Crystal & Space group & Method & Remark & Highest polar LO phonon frequency [cm⁻¹] \\
\hline
LaSiTe$_{3}$ & P2$_{1}$/c, No. 14 & r2SCAN and r2SCAN+rVV10 & - & 386 \\
Ba$_{4}$BiInO$_{8}$ & Cmmm, No. 65 & r2SCAN & has imaginary modes & 637 \\